r2SCAN+rVV10 predicts that melt-quenched amorphous AsS (atomic ratio As:S = 50:50) (remark: a learned potential made the glass; this method failed its lab check; its conductivities tend to be low) has an Allen-Feldman thermal conductivity at 100 K of 0.147 W/(m·K), an Allen-Feldman thermal conductivity at 150 K of 0.161 W/(m·K), an Allen-Feldman thermal conductivity at 200 K of 0.169 W/(m·K), an Allen-Feldman thermal conductivity at 250 K of 0.173 W/(m·K), an Allen-Feldman thermal conductivity at 400 K of 0.178 W/(m·K) and an Allen-Feldman thermal conductivity at 500 K of 0.180 W/(m·K). r2SCAN+rVV10 predicts that melt-quenched amorphous Ag–Ge–Sb–Se (15 at.% Ag, 15 at.% Ge, 20 at.% Sb and 50 at.% Se) (remark: a learned potential made the glass; this method failed its lab check; its conductivities tend to be low) has an Allen-Feldman thermal conductivity at 600 K of 0.184 W/(m·K). r2SCAN+rVV10 gives amorphous As29Se38Te33 (remark: a learned potential made the glass; this method failed its lab check; its conductivities tend to be low) an Allen-Feldman thermal conductivity at 600 K of 0.136 W/(m·K). r2SCAN+rVV10 predicts that melt-quenched amorphous Sb–Te (47 at.% Sb and 53 at.% Te) (remark: a learned potential made the glass; this method failed its lab check; its conductivities tend to be low) has an Allen-Feldman thermal conductivity at 600 K of 0.159 W/(m·K). r2SCAN+rVV10 predicts that melt-quenched amorphous In–Se (6 at.% In and 94 at.% Se) (remark: a learned potential made the glass; this method failed its lab check; its conductivities tend to be low) has an Allen-Feldman thermal conductivity at 100 K of 0.124 W/(m·K), an Allen-Feldman thermal conductivity at 150 K of 0.129 W/(m·K), an Allen-Feldman thermal conductivity at 200 K of 0.131 W/(m·K), an Allen-Feldman thermal conductivity at 250 K of 0.133 W/(m·K), an Allen-Feldman thermal conductivity at 400 K of 0.134 W/(m·K) and an Allen-Feldman thermal conductivity at 500 K of 0.134 W/(m·K). r2SCAN+rVV10 gives amorphous Ti79Pb21 oxide (remark: a learned potential made the glass; this method failed its lab check; its conductivities tend to be low) an Allen-Feldman thermal conductivity at 100 K of 0.415 W/(m·K), an Allen-Feldman thermal conductivity at 150 K of 0.605 W/(m·K), an Allen-Feldman thermal conductivity at 200 K of 0.743 W/(m·K), an Allen-Feldman thermal conductivity at 250 K of 0.841 W/(m·K), an Allen-Feldman thermal conductivity at 400 K of 1.00 W/(m·K) and an Allen-Feldman thermal conductivity at 500 K of 1.05 W/(m·K). r2SCAN+rVV10 gives melt-quenched amorphous SiPOx (Si:P = 94:6) (remark: a learned potential made the glass; this method failed its lab check; its conductivities tend to be low) an Allen-Feldman thermal conductivity at 100 K of 0.442 W/(m·K), an Allen-Feldman thermal conductivity at 150 K of 0.617 W/(m·K), an Allen-Feldman thermal conductivity at 200 K of 0.739 W/(m·K), an Allen-Feldman thermal conductivity at 250 K of 0.829 W/(m·K), an Allen-Feldman thermal conductivity at 400 K of 0.990 W/(m·K) and an Allen-Feldman thermal conductivity at 500 K of 1.05 W/(m·K). r2SCAN+rVV10 gives melt-quenched amorphous InZnGeOx (In:Zn:Ge = 77:13:10) (remark: a learned potential made the glass; this method failed its lab check; its conductivities tend to be low) an Allen-Feldman thermal conductivity at 100 K of 0.434 W/(m·K), an Allen-Feldman thermal conductivity at 150 K of 0.561 W/(m·K), an Allen-Feldman thermal conductivity at 200 K of 0.647 W/(m·K), an Allen-Feldman thermal conductivity at 250 K of 0.705 W/(m·K), an Allen-Feldman thermal conductivity at 400 K of 0.791 W/(m·K) and an Allen-Feldman thermal conductivity at 500 K of 0.816 W/(m·K). r2SCAN+rVV10 predicts that amorphous Ge10Si5S85 (remark: a learned potential made the glass; this method failed its lab check; its conductivities tend to be low) has an Allen-Feldman thermal conductivity at 100 K of 0.138 W/(m·K), an Allen-Feldman thermal conductivity at 150 K of 0.151 W/(m·K), an Allen-Feldman thermal conductivity at 200 K of 0.157 W/(m·K), an Allen-Feldman thermal conductivity at 250 K of 0.161 W/(m·K), an Allen-Feldman thermal conductivity at 400 K of 0.165 W/(m·K) and an Allen-Feldman thermal conductivity at 500 K of 0.166 W/(m·K). r2SCAN+rVV10 predicts that amorphous Zr48La26Si14Ti12 oxide (remark: a learned potential made the glass; this method failed its lab check; its conductivities tend to be low) has an Allen-Feldman thermal conductivity at 600 K of 0.963 W/(m·K). r2SCAN+rVV10 predicts that melt-quenched amorphous SiPOx (Si:P = 78:22) (remark: a learned potential made the glass; this method failed its lab check; its conductivities tend to be low) has an Allen-Feldman thermal conductivity at 100 K of 0.443 W/(m·K), an Allen-Feldman thermal conductivity at 150 K of 0.615 W/(m·K), an Allen-Feldman thermal conductivity at 200 K of 0.736 W/(m·K), an Allen-Feldman thermal conductivity at 250 K of 0.824 W/(m·K), an Allen-Feldman thermal conductivity at 400 K of 0.982 W/(m·K) and an Allen-Feldman thermal conductivity at 500 K of 1.04 W/(m·K). r2SCAN+rVV10 gives melt-quenched amorphous B–N (74 at.% B and 26 at.% N, mass density 3.061 g cm⁻³) (remark: a learned potential made the glass; the glass is under strong stress; this method failed its lab check; its conductivities tend to be low) an Allen-Feldman thermal conductivity at 100 K of 0.501 W/(m·K), an Allen-Feldman thermal conductivity at 150 K of 0.983 W/(m·K), an Allen-Feldman thermal conductivity at 200 K of 1.47 W/(m·K), an Allen-Feldman thermal conductivity at 250 K of 1.89 W/(m·K), an Allen-Feldman thermal conductivity at 400 K of 2.74 W/(m·K) and an Allen-Feldman thermal conductivity at 500 K of 3.06 W/(m·K). r2SCAN+rVV10 gives melt-quenched amorphous AlSiBOx (Al:Si:B = 55:40:5) (remark: a learned potential made the glass; this method failed its lab check; its conductivities tend to be low) an Allen-Feldman thermal conductivity at 100 K of 0.457 W/(m·K), an Allen-Feldman thermal conductivity at 150 K of 0.673 W/(m·K), an Allen-Feldman thermal conductivity at 200 K of 0.831 W/(m·K), an Allen-Feldman thermal conductivity at 250 K of 0.948 W/(m·K), an Allen-Feldman thermal conductivity at 400 K of 1.15 W/(m·K) and an Allen-Feldman thermal conductivity at 500 K of 1.22 W/(m·K). r2SCAN+rVV10 predicts that melt-quenched amorphous HfNbTaOx (Hf:Nb:Ta = 50:37:13) (remark: a learned potential made the glass; this method failed its lab check; its conductivities tend to be low) has an Allen-Feldman thermal conductivity at 100 K of 0.353 W/(m·K), an Allen-Feldman thermal conductivity at 150 K of 0.482 W/(m·K), an Allen-Feldman thermal conductivity at 200 K of 0.579 W/(m·K), an Allen-Feldman thermal conductivity at 250 K of 0.652 W/(m·K), an Allen-Feldman thermal conductivity at 400 K of 0.777 W/(m·K) and an Allen-Feldman thermal conductivity at 500 K of 0.817 W/(m·K). r2SCAN+rVV10 predicts that melt-quenched amorphous Ga–Ge–Te–Se (30 at.% Ga, 25 at.% Ge, 12 at.% Te and 33 at.% Se) (remark: a learned potential made the glass; this method failed its lab check; its conductivities tend to be low) has an Allen-Feldman thermal conductivity at 100 K of 0.195 W/(m·K), an Allen-Feldman thermal conductivity at 150 K of 0.212 W/(m·K), an Allen-Feldman thermal conductivity at 200 K of 0.219 W/(m·K), an Allen-Feldman thermal conductivity at 250 K of 0.223 W/(m·K), an Allen-Feldman thermal conductivity at 400 K of 0.227 W/(m·K) and an Allen-Feldman thermal conductivity at 500 K of 0.228 W/(m·K). r2SCAN+rVV10 gives melt-quenched amorphous HfZrYOx (Hf:Zr:Y = 44:40:16) (remark: a learned potential made the glass; this method failed its lab check; its conductivities tend to be low) an Allen-Feldman thermal conductivity at 600 K of 1.06 W/(m·K). r2SCAN+rVV10 gives amorphous As40In9Se51 (remark: a learned potential made the glass; this method failed its lab check; its conductivities tend to be low) an Allen-Feldman thermal conductivity at 100 K of 0.149 W/(m·K), an Allen-Feldman thermal conductivity at 150 K of 0.159 W/(m·K), an Allen-Feldman thermal conductivity at 200 K of 0.163 W/(m·K), an Allen-Feldman thermal conductivity at 250 K of 0.165 W/(m·K), an Allen-Feldman thermal conductivity at 400 K of 0.167 W/(m·K) and an Allen-Feldman thermal conductivity at 500 K of 0.168 W/(m·K). r2SCAN+rVV10 predicts that amorphous Ge5Te81Se14 (remark: a learned potential made the glass; this method failed its lab check; its conductivities tend to be low) has an Allen-Feldman thermal conductivity at 600 K of 0.140 W/(m·K). r2SCAN+rVV10 gives amorphous Sn75Ga16In9 oxide (remark: a learned potential made the glass; this method failed its lab check; its conductivities tend to be low) an Allen-Feldman thermal conductivity at 600 K of 0.893 W/(m·K). r2SCAN+rVV10 predicts that melt-quenched amorphous C4H (mass density 2.340 g cm⁻³) (remark: a learned potential made the glass; this method failed its lab check; its conductivities tend to be low) has an Allen-Feldman thermal conductivity at 600 K of 2.38 W/(m·K). r2SCAN+rVV10 gives melt-quenched amorphous ZnSiOx (Zn:Si = 75:25) (remark: a learned potential made the glass; this method failed its lab check; its conductivities tend to be low) an Allen-Feldman thermal conductivity at 100 K of 0.422 W/(m·K), an Allen-Feldman thermal conductivity at 150 K of 0.531 W/(m·K), an Allen-Feldman thermal conductivity at 200 K of 0.600 W/(m·K), an Allen-Feldman thermal conductivity at 250 K of 0.646 W/(m·K), an Allen-Feldman thermal conductivity at 400 K of 0.722 W/(m·K) and an Allen-Feldman thermal conductivity at 500 K of 0.746 W/(m·K). r2SCAN+rVV10 gives melt-quenched amorphous SiKNaOx (Si:K:Na = 61:30:9) (remark: a learned potential made the glass; this method failed its lab check; its conductivities tend to be low) an Allen-Feldman thermal conductivity at 100 K of 0.345 W/(m·K), an Allen-Feldman thermal conductivity at 150 K of 0.441 W/(m·K), an Allen-Feldman thermal conductivity at 200 K of 0.506 W/(m·K), an Allen-Feldman thermal conductivity at 250 K of 0.553 W/(m·K), an Allen-Feldman thermal conductivity at 400 K of 0.638 W/(m·K) and an Allen-Feldman thermal conductivity at 500 K of 0.670 W/(m·K). r2SCAN+rVV10 gives melt-quenched amorphous SiCaBAlOx (Si:Ca:B:Al = 51:22:14:13) (remark: a learned potential made the glass; this method failed its lab check; its conductivities tend to be low) an Allen-Feldman thermal conductivity at 100 K of 0.427 W/(m·K), an Allen-Feldman thermal conductivity at 150 K of 0.580 W/(m·K), an Allen-Feldman thermal conductivity at 200 K of 0.683 W/(m·K), an Allen-Feldman thermal conductivity at 250 K of 0.757 W/(m·K), an Allen-Feldman thermal conductivity at 400 K of 0.885 W/(m·K) and an Allen-Feldman thermal conductivity at 500 K of 0.931 W/(m·K). r2SCAN+rVV10 predicts that melt-quenched amorphous As–Se–S (39 at.% As, 55 at.% Se and 6 at.% S) (remark: a learned potential made the glass; this method failed its lab check; its conductivities tend to be low) has an Allen-Feldman thermal conductivity at 600 K of 0.157 W/(m·K). r2SCAN+rVV10 gives melt-quenched amorphous ZnSiWOx (Zn:Si:W = 66:26:8) (remark: a learned potential made the glass; this method failed its lab check; its conductivities tend to be low) an Allen-Feldman thermal conductivity at 100 K of 0.374 W/(m·K), an Allen-Feldman thermal conductivity at 150 K of 0.470 W/(m·K), an Allen-Feldman thermal conductivity at 200 K of 0.531 W/(m·K), an Allen-Feldman thermal conductivity at 250 K of 0.573 W/(m·K), an Allen-Feldman thermal conductivity at 400 K of 0.644 W/(m·K) and an Allen-Feldman thermal conductivity at 500 K of 0.668 W/(m·K). r2SCAN+rVV10 gives amorphous Hf56Si27Al17 oxynitride with 6% N (remark: a learned potential made the glass; this method failed its lab check; its conductivities tend to be low) an Allen-Feldman thermal conductivity at 600 K of 0.886 W/(m·K). r2SCAN+rVV10 predicts that melt-quenched amorphous Ge–Sb–Se (31 at.% Ge, 33 at.% Sb and 36 at.% Se) (remark: a learned potential made the glass; this method failed its lab check; its conductivities tend to be low) has an Allen-Feldman thermal conductivity at 100 K of 0.155 W/(m·K), an Allen-Feldman thermal conductivity at 150 K of 0.163 W/(m·K), an Allen-Feldman thermal conductivity at 200 K of 0.166 W/(m·K), an Allen-Feldman thermal conductivity at 250 K of 0.168 W/(m·K), an Allen-Feldman thermal conductivity at 400 K of 0.170 W/(m·K) and an Allen-Feldman thermal conductivity at 500 K of 0.170 W/(m·K). r2SCAN+rVV10 predicts that melt-quenched amorphous tin indium gallium oxide (Sn0.43In0.33Ga0.24O1.715) (remark: a learned potential made the glass; this method failed its lab check; its conductivities tend to be low) has an Allen-Feldman thermal conductivity at 600 K of 0.937 W/(m·K). r2SCAN+rVV10 gives melt-quenched amorphous Ge–Sb–Te–Se (37 at.% Ge, 14 at.% Sb, 39 at.% Te and 10 at.% Se) (remark: a learned potential made the glass; this method failed its lab check; its conductivities tend to be low) an Allen-Feldman thermal conductivity at 100 K of 0.164 W/(m·K), an Allen-Feldman thermal conductivity at 150 K of 0.172 W/(m·K), an Allen-Feldman thermal conductivity at 200 K of 0.175 W/(m·K), an Allen-Feldman thermal conductivity at 250 K of 0.176 W/(m·K), an Allen-Feldman thermal conductivity at 400 K of 0.178 W/(m·K) and an Allen-Feldman thermal conductivity at 500 K of 0.178 W/(m·K). r2SCAN+rVV10 gives melt-quenched amorphous AlZrSiHfOx (Al:Zr:Si:Hf = 46:30:15:9) (remark: a learned potential made the glass; this method failed its lab check; its conductivities tend to be low) an Allen-Feldman thermal conductivity at 600 K of 1.20 W/(m·K). r2SCAN+rVV10 predicts that melt-quenched amorphous In–As–Sb–Se (9 at.% In, 29 at.% As, 10 at.% Sb and 52 at.% Se) (remark: a learned potential made the glass; this method failed its lab check; its conductivities tend to be low) has an Allen-Feldman thermal conductivity at 100 K of 0.141 W/(m·K), an Allen-Feldman thermal conductivity at 150 K of 0.150 W/(m·K), an Allen-Feldman thermal conductivity at 200 K of 0.154 W/(m·K), an Allen-Feldman thermal conductivity at 250 K of 0.156 W/(m·K), an Allen-Feldman thermal conductivity at 400 K of 0.158 W/(m·K) and an Allen-Feldman thermal conductivity at 500 K of 0.158 W/(m·K). r2SCAN+rVV10 predicts that melt-quenched amorphous Hf-Al-O-N (cation ratio Hf:Al = 76:24, N/(N+O) = 0.5) (remark: a learned potential made the glass; this method failed its lab check; its conductivities tend to be low) has an Allen-Feldman thermal conductivity at 600 K of 0.947 W/(m·K).